Simulation summary

Formula; Space group; Case; Method; Theoretical density [g/cm³]; Cohesion energy [eV/atom]; experimental value
SnS; P-4, tetragonal; no spin; r2SCAN+rVV10; 4.89; 3.76; "SnS (Pnma): cohesive energy 682 kJ/mol (heats of formation); SnS (orthorhombic, Pnma): density 5.22 g/cm³ (298 K)"